Calculated properties

With r²SCAN, we obtain for SrNi4Sn2 (I4/mcm) a bulk modulus B of 111 GPa.

With r²SCAN, we obtain for AgBC4N4 (P-43m) a bulk modulus B of 37 GPa.

With r²SCAN, we obtain for Cu2SnSe2S (Cc) a bulk modulus B of 66 GPa.

With r²SCAN, we obtain for NaDyO2 (I41/amd) a bulk modulus B of 109 GPa.

Calculations on Al2In2BP5 (Cm) with PET-MAD-S 1.6 (machine-learned potential) yield a bulk modulus B of 84 GPa.

Calculations on Zn9Rh2Y3 (Immm) with r²SCAN yield a bulk modulus B of 97 GPa.

With r²SCAN, we obtain for Ti4ScSe8 (C2) a bulk modulus B of 54 GPa.

With HSE, we obtain for Cs2Li2ThO4 (C2/m) a bulk modulus B of 48 GPa.

With r²SCAN, we obtain for GaCu5P (P4/mmm) a bulk modulus B of 138 GPa.

Calculations on NaRbTeBr6 (P312) with GGA-PBEsol yield a bulk modulus B of 9 GPa.

With r²SCAN, we obtain for V4C3As (P63/mmc) a bulk modulus B of 257 GPa.

Calculations on ordered CdS0.75Te0.25 (Cm) with N12 yield a bulk modulus B of 52 GPa.

Calculations on Ba3Sr2CaSi2Cl4 (C2) with GGA-PBEsol (remark: doubtful: it relaxed to a cell whose proportions differ from the given one's by over 8%) yield a bulk modulus B of 24 GPa.

With r²SCAN+rVV10, we obtain for ordered Hg0.5Zn0.5Se0.5S0.5 (R3m) a bulk modulus B of 65 GPa.

With r²SCAN, we obtain for ordered CaPd2Sn1.5Ge0.5 (P-4m2) a bulk modulus B of 86 GPa.

With r²SCAN, we obtain for CaBi2ZrO6 (R3) a bulk modulus B of 67 GPa.

With r²SCAN, we obtain for AlRh5Ti2 (Pbam) a bulk modulus B of 231 GPa.

Calculations on C8H7CoN3OS2 (P-1) with r²SCAN+rVV10 yield a bulk modulus B of 16 GPa.

Calculations on V4AgTe8 (F-43m) with r²SCAN+rVV10 yield a bulk modulus B of 52 GPa.

With r²SCAN, we obtain for HfZrSbP (P63mc) a bulk modulus B of 124 GPa.

Calculations on Nb2MnMg2O8 (C2/c) with r²SCAN+U yield a bulk modulus B of 143 GPa.

With r²SCAN, we obtain for Sc4GeSe3 (Cmmm) a bulk modulus B of 84 GPa.

With r²SCAN, we obtain for Mg7Ba3Ge4 (C2/m) a bulk modulus B of 40 GPa.

Calculations on Ni2ZrLaP2 (P-3m1) with r²SCAN yield a bulk modulus B of 144 GPa.